Calculated properties

We ran DFT-r2SCAN on BiAlB2O6 (R-3, #148) and found that its mean discharge potential against lithium with a lower cut-off of 1.5 V is 2.51 V, its capacity for lithium uptake on discharge to 1.5 V is 227 mAh/g, its volume change on Li uptake down to 1.5 V is 23 % and its fraction of the capacity that full reduction of Bi could account for is 100 %.